First-principles data

optB86b-vdW predicts that LaTe3 (No. 63) has a net magnetic moment of 0.00 μB/formula unit.